Sr₂AgP₂O₈ [C2/m]
functional: r²SCAN
average spin moment per Ag atom including induced moments: 1 Bohr magnetons

YB₂C [Pbam], neutral vacant C site, C-rich
functional: r²SCAN
defect formation enthalpy ΔH_f: 2.63 eV

PuKCl₆ [C2/m]
functional: r2SCAN+rVV10
largest sphere-integrated spin magnetic moment: 3.28 Bohr magnetons

zinc-blende indium arsenide
functional: r²SCAN
B_0: 57 GPa
measured: bulk modulus 60 GPa (zincblende)

SrHf₄P₆O₂₄ [R3̄]
functional: r2SCAN with spin–orbit coupling
valence-band spin splitting: 0.00 meV
coefficient α of the SOC-induced valence-band spin splitting: 0.00 eV Å
conduction-band spin splitting: 0.00 meV
spin-splitting strength α in the conduction band: 0.00 eV Å

Fe3Zn4 [I4/mmm], (001) surface, slab: large
functional: r²SCAN
r²SCAN ΔE_ads(F): -0.925 eV

Mo₂NaCs₃S₈ [P3̄m1]
functional: r2SCAN+rVV10
Na-site V_zz: -0.28 ×10²¹ V/m²
Na-site field-gradient asymmetry parameter: 0.00
unsigned quadrupole coupling constant (QCC) of Na: 0.698 MHz
highest ν_NQR(Na): 0.349 MHz
Mo-site V_zz: -2.12 ×10²¹ V/m²
Mo-site field-gradient asymmetry parameter: 0.00

HfBaSi₃O₉(112̄0) [P6̄c2], outermost layer half a plane of Si₂O₄, subsurface O
functional: r²SCAN
γ_surf: 1.52 J/m²

a-Si₀.₇₆H₀.₂₄ (ρ = 2.129 g/cm³)
functional: r²SCAN
remark: a learned potential made the glass
static dielectric constant ε_0: 13.012

HfAg₂BaS₄ [I222]
functional: r2SCAN and r2SCAN+rVV10
largest linear electro-optic coefficient: 4.94 pm/V
largest product of the cubed refractive index and the Pockels coefficient: 74.5 pm/V
largest electro-optic n³r normalised to the permittivity along the field: 5.94 pm/V

CdPb₂Se₂Te(101̄0) [P3̄m1], 11.1 Å film
functional: r²SCAN
E_vac − E_CBM: 4.15 eV

Ag₂BaS₂ [I4₁/amd]
functional: r2SCAN+rVV10
Ag-site V_zz: -21.2 ×10²¹ V/m²
Ag-site field-gradient asymmetry parameter: 0.18
Ba-site V_zz: 1.72 ×10²¹ V/m²
Ba-site field-gradient asymmetry parameter: 0.00
unsigned quadrupole coupling constant (QCC) of Ba: 9.83 MHz
highest ν_NQR(Ba): 4.91 MHz

Zn₆Cu₅Mn [Immm]
functional: r²SCAN
remark: metallic, and in good metals electrons carry most of the heat
bulk/shear modulus ratio: 3.13
longitudinal wave speed c_L: 4.62 km/s
v_t: 2.19 km/s
Debye velocity: 2.46 km/s
Debye temperature: 314 K
lower limit of lattice thermal conductivity: 0.92 W m-1 K-1

Na₂PtBr₆ (sodium hexabromoplatinate(IV)) [R3̄]
functional: r2SCAN+rVV10
G: 9.3 GPa
E-modulus: 23.6 GPa
Poisson's coefficient ν: 0.27
density: 4.84 g cm⁻³
bulk modulus: 16.4 GPa
universal anisotropy index (5G_V/G_R + K_V/K_R − 6): 0.82

Cu2Al2TeSe3 [C2], temperature: 300, mass of: Al, mass: 69.0
functional: Boltzmann equation in r2SCAN+rVV10, with Al's mass set to 69
coherence fraction κ_C/(κ_P + κ_C) at 300 K from r2SCAN BTE calculations with one element's mass modified: 1.37 %
Γ_4ph/Γ_total of heat-carrying phonons at 300 K (r2SCAN, BTE, mass of one element changed): 14.7 %
phonon MFP at 50% κ_L accumulation at 300 K from the r2SCAN BTE with the atomic mass of one element modified: 198.9 nm
r2SCAN phonon thermal conductivity in the a direction at 300 K from Boltzmann transport theory with one element's mass artificially altered: 7.35 W m-1 K-1
b-direction κ_ph at 300 K from the Peierls–Boltzmann equation at the r²SCAN level, with one element assigned a different atomic mass: 6.50 W m-1 K-1
κ_L along c at 300 K (r2SCAN BTE, mass of one atomic species changed): 6.97 W m-1 K-1

HgMoO₄ (mercury(II) molybdate) [C2/c], holes
functional: r2SCAN with spin–orbit coupling
maximum S²σ/τ at 300 K: 13 ×10¹⁰ W/(m K² s)
maximum S²σ/τ at 600 K: 31 ×10¹⁰ W/(m K² s)
maximum S²σ/τ at 900 K: 41 ×10¹⁰ W/(m K² s)